Simulation summary

AlGa3P4 (P-43m), Al diffusion via vacancies, ion charge: 3, path: the easiest; r2SCAN on a learned potential's paths; migration energy for hops restricted to the diffusing species' own sites 3.65 eV